DFT results

When Cr(PO4)F [C2/c] is calculated with HSE06, the sizes of the largest moments within atomic spheres (Cr) is 1.73 μB.
When CaMn2B6 [Immm] is calculated with r2SCAN, the mean Bader charge (Ca) is 1.38 e, the mean Bader charge (Mn) is 0.78 e and the mean Bader charge (B) is -0.49 e.
We ran r2SCAN on LaRh2GaAs [P4/nmm] and found that its reflectance (450 nm) is 47 %, its reflectance (550 nm) is 44 %, its reflectance (633 nm) is 47 % and its reflectance (650 nm) is 48 %.
When RbBiSeS [R3m] is calculated with r2SCAN+rVV10, the energy above hull is 3 meV/atom, the cohesive energy is 3.21 eV/atom, the density is 5.62 g/cm³ and the formation energy with spin-orbit coupling is -0.840 eV/atom.
When FePtO3 [R-3] is calculated with r2SCAN+U (remark: the magnetic order is undecided), the largest atomic moment is 3.43 μB, the magnetisation is 0.84 T and the lead of parallel spins over the best other order is 0.1 meV per magnetic atom.
We ran r2SCAN shifted to the HSE06 gap on Tl2NpTa3O12 [R-3m] and found that its computed onset above band gap is 0.99 eV, its onset of direct absorption at 10 per μm is 3.86 eV, its direct absorption at 589 nm is 0.00 per μm and its efficiency of an ideal solar cell 0.5 μm thick by direct absorption is 2.3 %.
When InHfF6 [Fm-3m] is calculated with r2SCAN, the density is 4.23 g/cm³.
When Sr3Mg5Zn6 [Immm] is calculated with r2SCAN, the resistivity times mean free path along worst axis is 26.1 ×10⁻¹⁶ Ω m².
When Mg3Zn3Se5Te [P3m1] is calculated with LDA (remark: doubtful: it includes the strain energy of another functional's geometry), the energy of formation is -0.84 eV/atom.
We ran r2SCAN+rVV10 on C18H13Cl2N3OS [P-1] and found that its quadrupole coupling size (S) is 30.1 MHz and its highest NQR line (S) is 17.1 MHz.
We ran r2SCAN+rVV10 on amorphous Al58P24Si18 oxide (remark: a learned potential made the glass) and found that its density is 2.643 g/cm³, its Young's modulus is 88.245 GPa, its mean coordination of the cations is 4.184, its mean bond length is 1.693 Å and its formation energy is -2.944 eV/atom.
We ran r2SCAN with spin–orbit coupling on Zr2Co2In [P4/mbm] and found that its magnetic anisotropy constant is -0.59 MJ/m³ and its magnetic anisotropy energy is -0.16 meV per magnetic atom.
We ran r2SCAN on Ag2PbP2O7 [P-1] and found that its distance to the next valence band is 0.04 eV.
We ran r2SCAN on Zr4RhIr [I422] and found that its reflectance (450 nm) is 50 %, its reflectance (550 nm) is 58 %, its reflectance (633 nm) is 55 % and its reflectance (650 nm) is 54 %.
We ran r2SCAN on the (110) facet of ScAu2 [I4/mmm] and found that its surface energy is 1.20 J/m2.
When MnTa2S6 [P-1] is calculated with r2SCAN+rVV10 shifted to the HSE06 gap, the refractive index at long wavelengths is 3.33, the electronic permittivity is 11.1, the refractive index at 589 nm is 3.76, the birefringence at long wavelengths is 0.995, the birefringence at 589 nm is 1.693 and the onset of direct absorption at 1 per μm is 0.82 eV.